Simulation summary

- SnWTi2 [P4/mmm]: DFT (r2SCAN) wavelength of the dip in R(λ) 430 nm, dip reflectivity R_dip 49 %
- Rh5FeMn4 [P4/mmm]: DFT (r2SCAN) wavelength of the dip in R(λ) 410 nm, dip reflectivity R_dip 49 %
- Sc5PS4 [Immm]: DFT (r2SCAN) wavelength of the dip in R(λ) 500 nm, dip reflectivity R_dip 11 %
- Al6CuLa [P4/mmm]: DFT (r2SCAN) wavelength of the dip in R(λ) 650 nm, dip reflectivity R_dip 57 %